formula, space group, method, energy of mixing from Sr3Ga2P4 and Ca3Ga2P4 in the C2/c structure [meV/atom]
Sr3Ca3Ga4P8, C2, HSE, 6.955